DFT results

When Au5In2 (#12) is calculated with r2SCAN meta-GGA, the interband part of Im ε(ω) at a photon energy of 3 eV is 6.0 and the interband part of Im ε(ω) at a photon energy of 5 eV is 4.5.
When Pd2Pt3Cu4 (#12) is calculated with r2SCAN meta-GGA, the interband part of Im ε(ω) at a photon energy of 3 eV is 11 and the interband part of Im ε(ω) at a photon energy of 5 eV is 5.0.
When Ag5In (#38) is calculated with r2SCAN meta-GGA, the interband part of Im ε(ω) at a photon energy of 0.5 eV is 86, the interband part of Im ε(ω) at a photon energy of 0.75 eV is 53, the interband part of Im ε(ω) at a photon energy of 1 eV is 48, the interband part of Im ε(ω) at a photon energy of 1.25 eV is 28, the interband part of Im ε(ω) at a photon energy of 1.5 eV is 17 and the interband part of Im ε(ω) at a photon energy of 2 eV is 9.1.
We ran r2SCAN meta-GGA on Rh4GaAs (#26) and found that its interband part of Im ε(ω) at a photon energy of 3 eV is 15 and its interband part of Im ε(ω) at a photon energy of 5 eV is 7.4.
We ran r2SCAN meta-GGA on CuAgAu4 (#65) and found that its interband part of Im ε(ω) at a photon energy of 0.5 eV is 38, its interband part of Im ε(ω) at a photon energy of 0.75 eV is 38, its interband part of Im ε(ω) at a photon energy of 1 eV is 12, its interband part of Im ε(ω) at a photon energy of 1.25 eV is 5.8, its interband part of Im ε(ω) at a photon energy of 1.5 eV is 3.4 and its interband part of Im ε(ω) at a photon energy of 2 eV is 5.2.
When Sr2Pd3Sn4Bi (P-4m2) is calculated with r2SCAN meta-GGA, the interband part of Im ε(ω) at a photon energy of 3 eV is 10 and the interband part of Im ε(ω) at a photon energy of 5 eV is 5.9.
We ran r2SCAN meta-GGA on Ba2Ag3InSn4 (#115) and found that its interband part of Im ε(ω) at a photon energy of 3 eV is 13 and its interband part of Im ε(ω) at a photon energy of 5 eV is 5.3.
When Tb2Ti3Si4 (#92) is calculated with r2SCAN meta-GGA, the interband part of Im ε(ω) at a photon energy of 3 eV is 13 and the interband part of Im ε(ω) at a photon energy of 5 eV is 11.
We ran r2SCAN meta-GGA on Pt12Cu3Ga (P4/mmm) and found that its interband part of Im ε(ω) at a photon energy of 0.5 eV is 141, its interband part of Im ε(ω) at a photon energy of 0.75 eV is 90, its interband part of Im ε(ω) at a photon energy of 1 eV is 69, its interband part of Im ε(ω) at a photon energy of 1.25 eV is 38, its interband part of Im ε(ω) at a photon energy of 1.5 eV is 30 and its interband part of Im ε(ω) at a photon energy of 2 eV is 21.
We ran r2SCAN meta-GGA on Ni4CuGa3 (#123) and found that its interband part of Im ε(ω) at a photon energy of 0.5 eV is 54, its interband part of Im ε(ω) at a photon energy of 0.75 eV is 21, its interband part of Im ε(ω) at a photon energy of 1 eV is 15, its interband part of Im ε(ω) at a photon energy of 1.25 eV is 16, its interband part of Im ε(ω) at a photon energy of 1.5 eV is 15 and its interband part of Im ε(ω) at a photon energy of 2 eV is 12.
We ran r2SCAN meta-GGA on Mg3In (#194) and found that its interband part of Im ε(ω) at a photon energy of 0.5 eV is 110, its interband part of Im ε(ω) at a photon energy of 0.75 eV is 79, its interband part of Im ε(ω) at a photon energy of 1 eV is 48, its interband part of Im ε(ω) at a photon energy of 1.25 eV is 62, its interband part of Im ε(ω) at a photon energy of 1.5 eV is 33 and its interband part of Im ε(ω) at a photon energy of 2 eV is 21.
When Ni3Ir2 (#166) is calculated with r2SCAN meta-GGA, the interband part of Im ε(ω) at a photon energy of 3 eV is 13 and the interband part of Im ε(ω) at a photon energy of 5 eV is 5.6.